Formula & Space group & Method & Electrons per atom (filled shells, Ir 5d) & Band centre from the Fermi level (filled shells, Ir 5d) [eV] & Electrons per atom (filled shells, Zn 3d) & Band centre from the Fermi level (filled shells, Zn 3d) [eV] \\
\hline
orthorhombic CaIrZn$_4$ & Pmma & DFT-r2SCAN & 8.7 & -2.63 & 10 & -7.29 \\